monoclinic Cr2NiIn in C2/m was studied in r²SCAN, where its mass density equals 7.66 g/cm³, its energy relative to the most stable decomposition products equals 32 meV atom⁻¹, its cohesive energy Ec equals 3.59 eV per atom and its density of states at the Fermi energy equals 0.31 per eV per atom. In experiments on Nb2O5 (phase not stated), the density is 4.47 g/cm³ (theoretical (fully dense)) and the cohesive energy is 6.85 eV per atom (atomization enthalpy at 298 K, from measured heats, thermochemical cycle). tetragonal Nb2O5 in I4/m was studied in r²SCAN, where its mass density equals 3.91 g/cm³ and its cohesive energy Ec equals 6.67 eV per atom. trigonal RhH3 in P-3m1 was studied in r²SCAN+rVV10, where its mass density equals 6.33 g/cm³, its cohesive energy Ec equals 3.12 eV per atom and its density of states at the Fermi energy equals 0.163 per eV per atom. Cr4S5 in Cmcm was studied in r²SCAN, where its mass density equals 4.06 g/cm³, its energy relative to the most stable decomposition products equals 51 meV atom⁻¹, its cohesive energy Ec equals 4.13 eV per atom and its density of states at the Fermi energy equals 0.34 per eV per atom.